Simulation summary

Q: What does r²SCAN give for O at an interstitial site (O_i) in skutterudite cobalt triphosphide?
A: The volume that one added O atom takes up is 9.5 Å³ and the change of the cell's net moment with one O atom added is 0.00 μB.